| Crystal | Symmetry | Theory | Result |
|---|---|---|---|
| NbIr3Al2 | P4/mmm | r2SCAN meta-GGA | states at the Fermi level per eV per atom of its element (Nb 4d) 0.69; states at the Fermi level per eV per atom of its element (Ir 5d) 0.23; states at the Fermi level per eV per atom of its element (Al 3p) 0.082 |
| Li4MnAlO6 | C2 | r²SCAN+U | states at the Fermi level per eV per atom of its element (Mn 3d) 0.48; states at the Fermi level per eV per atom of its element (Al 3p) 0.005; states at the Fermi level per eV per atom of its element (O 2p) 0.69 |
| MnNiIr2 | I-4m2 | r2SCAN meta-GGA | states at the Fermi level per eV per atom of its element (Mn 3d) 0.56; states at the Fermi level per eV per atom of its element (Ni 3d) 1.02; states at the Fermi level per eV per atom of its element (Ir 5d) 1.23 |
| Ta12P7 | P-6 | r2SCAN meta-GGA | states at the Fermi level per eV per atom of its element (Ta 5d) 0.40; states at the Fermi level per eV per atom of its element (P 3p) 0.085 |